Formula  Space group  Functional  Result
NiCuAl  P3m1  GGA-PBEsol  conventional cell volume (Z = 2) 71.78 Å³
SrAgAl  P21/c  r²SCAN  conventional cell volume (Z = 4) 310.0 Å³
Sr$_3$RuMn$_2$O$_9$  P6$_3$/mmc, #194  PBE+U  conventional cell volume 373.8 Å³; number of atoms in the cell 30; volume per atom 12.46 Å³
ordered Cd$_{0.2}$Hg$_{0.8}$S$_{0.2}$Se$_{0.8}$  I-4m2, #119  PET-OMat-S (machine-learned potential)  conventional cell volume 597.1 Å³; number of atoms in the cell 20
HfZr2Zn  Fm-3m  PET-OMat-S (machine-learned potential)  conventional cell volume 327.4 Å³; number of formula units Z 4
stishovite (silica)  -  rigid-ion Morse (force field)  conventional cell volume (6 atoms) 50.12 Å³; volume per atom 8.353 Å³
CsKRbLaI$_6$  R3, #146  mBEEF  conventional cell volume (hexagonal axes) 1677 Å³; number of formula units Z 3
YInTeSe  R3m, #160  rev-vdW-DF2  conventional cell volume (hexagonal axes, 12 atoms) 369.2 Å³
RhSeSO$_8$  Cm, #8  rev-vdW-DF2  conventional cell volume 301.4 Å³; number of atoms in the cell 22; volume per atom 13.70 Å³
Pb$_3$SnTi$_2$O$_9$  Pm, #6  r²SCAN  conventional cell volume (Z = 1) 195.9 Å³; volume per atom 13.06 Å³
ordered HgS$_{0.5}$Se$_{0.5}$  P3m1, #156  GGA-PBEsol  conventional cell volume 109.1 Å³; number of atoms in the cell 4
lithium tetrafluoroborate  Cmcm, #63  r²SCAN  conventional cell volume (Z = 4) 246.4 Å³
Rb$_2$Mn$_3$SnO$_9$  P6$_3$/m, #176  PBE+U  conventional cell volume 507.6 Å³; number of atoms in the cell 30; volume per atom 16.92 Å³
YSeH  P-6m2, #187  r2SCAN+rVV10  conventional cell volume 49.55 Å³; number of atoms in the cell 3
ordered Cd$_{0.25}$Zn$_{0.75}$S$_{0.75}$Se$_{0.25}$  Cm, #8  LDA  conventional cell volume 328.9 Å³; number of atoms in the cell 16
Mn$_2$SeTe  P2/m, #10  PET-OMat-S (machine-learned potential)  conventional cell volume 89.15 Å³; number of formula units Z 1